DFT results

With DFT (r2SCAN), we obtain for a CASN(100) slab (No. 4) (AlN termination above Ca) an outer atoms move out from slab middle (N) of 0.00 Å and an outer atoms move out from slab middle (Al) of -0.31 Å. Calculations on the (001) surface of MgPd5As (P4/mmm) (ending in half a plane of As over 2 Pd) with DFT (r2SCAN) yield an outer atoms move out from slab middle (As) of -0.39 Å. With r2SCAN+rVV10, we obtain for a beta-germanium diselenide(001) slab (3 Se termination above 2 Se) an outer atoms move out from slab middle (Se) of -0.01 Å. With DFT (r2SCAN), we obtain for a (131) slab of yttrium sulfide Y6S5 (No. 12) (Y6S5 termination above Y6S5) an outer atoms move out from slab middle (S) of 0.19 Å. With DFT (r2SCAN), we obtain for a ZrGeSb(100) slab (No. 129) (half a layer of ZrGeSb termination above ZrGeSb) an outer atoms move out from slab middle (Ge) of -0.05 Å, an outer atoms move out from slab middle (Zr) of -0.11 Å and an outer atoms move out from slab middle (Sb) of 0.06 Å. Calculations on an intermetallic Mg2Au3Al(110) slab (No. 65) (half a layer of Au termination above Mg, Au and Al) with DFT (r2SCAN) yield an outer atoms move out from slab middle (Au) of -0.32 Å. With DFT (r2SCAN), we obtain for an intermetallic Hf2Pd2InBi(101) slab (No. 122) (half a layer of Pd termination above HfBi, Pd and HfIn) an outer atoms move out from slab middle (Pd) of -0.22 Å. With DFT (r2SCAN), we obtain for a Bi2FeSbO8(110) slab (No. 65) (half a layer of Bi termination above 2 O) an outer atoms move out from slab middle (Bi) of -0.32 Å. Calculations on a (100) slab of titanium germanide Ti3Ge (No. 82) (Ti termination above Ge and Ti) with DFT (r2SCAN) yield an outer atoms move out from slab middle (Ti) of -0.15 Å. With r2SCAN+rVV10, we obtain for a half-Heusler CaAuBi(110) slab (CaAuBi termination above CaAuBi) an outer atoms move out from slab middle (Ca) of -0.08 Å, an outer atoms move out from slab middle (Au) of -0.11 Å and an outer atoms move out from slab middle (Bi) of 0.18 Å. With DFT (r2SCAN), we obtain for a (001) slab of titanium nitride Ti4N5 (No. 87) (Ti4N5 termination above Ti4N5) an outer atoms move out from slab middle (Ti) of -0.11 Å. Calculations on an Y3Ni4B4C3(101) slab (No. 139) (half a layer of Y termination above Ni, B, C and Y) with DFT (r2SCAN) yield an outer atoms move out from slab middle (Y) of -0.21 Å. With r2SCAN+U, we obtain for the (102) surface of BaV3O8 (P-1) (ending in half a plane of O over O) an outer atoms move out from slab middle (O) of -0.46 Å. Calculations on a KHg2-type SrAl2(101) slab (Sr termination above 2 Al) with DFT (r2SCAN) yield an outer atoms move out from slab middle (Sr) of -0.07 Å. Calculations on the (100) surface of Co2Mn3O8 (Pmn21) (ending in O over O (out of MnO), Mn (out of MnO) and Co2MnO4) with r2SCAN+U yield an outer atoms move out from slab middle (O) of -0.10 Å. Calculations on the (011) surface of Na2S2O6·2H2O (Pnma) (ending in O over O and Na) with DFT (r2SCAN) yield an outer atoms move out from slab middle (O) of -0.14 Å. Calculations on a (010) slab of barium calcium telluride Ba5CaTe6 (No. 12) (2 Ba termination above 2 Te) with r2SCAN+rVV10 yield an outer atoms move out from slab middle (Ba) of -0.17 Å. With r2SCAN+U, we obtain for a Cs2Cr(SO4)2·6H2O(010) slab (No. 14) (O termination above H) an outer atoms move out from slab middle (O) of 0.01 Å. With DFT (r2SCAN), we obtain for the (100) surface of DyCuW2O8 (P-1) (ending in half a plane of CuO2 over O) an outer atoms move out from slab middle (Cu) of 0.27 Å. With r2SCAN+U, we obtain for a brownmillerite Ca2FeGaO5(100) slab (2 O termination above O) an outer atoms move out from slab middle (O) of -0.18 Å. With DFT (r2SCAN), we obtain for a (011) slab of barium strontium oxide Ba3Sr4O7 (No. 71) (half a layer of Ba termination above O, Ba, O and Sr) an outer atoms move out from slab middle (Ba) of 0.03 Å. With r2SCAN+rVV10, we obtain for the (010) surface of HgCd2Te3 (Cc) (ending in HgCdTe2 over Cd2Te2) an outer atoms move out from slab middle (Te) of 0.23 Å, an outer atoms move out from slab middle (Hg) of -0.61 Å and an outer atoms move out from slab middle (Cd) of -0.62 Å. With r2SCAN+rVV10, we obtain for the (010) surface of Mg2TeSe (Cm) (ending in Mg2TeSe over Mg2TeSe) an outer atoms move out from slab middle (Se) of 0.00 Å and an outer atoms move out from slab middle (Te) of 0.32 Å. Calculations on an ordered TiGe0.5Si0.5(100) slab (No. 11) (Ti termination above Ge) with DFT (r2SCAN) yield an outer atoms move out from slab middle (Ti) of -0.22 Å. Calculations on a (100) slab of jeppeite (potassium hexatitanate) (half a layer of O termination above K) with DFT (r2SCAN) yield an outer atoms move out from slab middle (O) of -0.18 Å. Calculations on a lithium manganese sulfate(011) slab (No. 14) (O termination above Li, O, S and O) with r2SCAN+U yield an outer atoms move out from slab middle (O) of -0.19 Å. Calculations on the (010) surface of Ca3Zn2Sn4 (C2/m) (ending in Ca3Zn2Sn4 over Ca3Zn2Sn4) with DFT (r2SCAN) yield an outer atoms move out from slab middle (Zn) of -0.15 Å and an outer atoms move out from slab middle (Sn) of 0.23 Å. With DFT (r2SCAN), we obtain for an anatase titanium dioxide(001) slab (No. 141) (O termination above Ti) an outer atoms move out from slab middle (O) of 0.09 Å. Calculations on a (001) slab of iron boride Fe5B3 (No. 140) (half a layer of B termination above 2 Fe) with DFT (r2SCAN) yield an outer atoms move out from slab middle (B) of -0.43 Å. With DFT (r2SCAN), we obtain for the (101) surface of MnCo4Ge6 (I-42m) (ending in half a plane of MnGe over Ge) an outer atoms move out from slab middle (Ge) of -0.26 Å and an outer atoms move out from slab middle (Mn) of -0.25 Å. Calculations on a C14 MgCo2(10-11) slab (half a layer of Co termination above MgCo) with DFT (r2SCAN) yield an outer atoms move out from slab middle (Co) of -0.18 Å. With DFT (r2SCAN), we obtain for an intermetallic Sc3Mg2In(10-12) slab (No. 164) (Sc3Mg2In termination above Sc3Mg2In) an outer atoms move out from slab middle (Mg) of 0.10 Å and an outer atoms move out from slab middle (In) of -0.05 Å.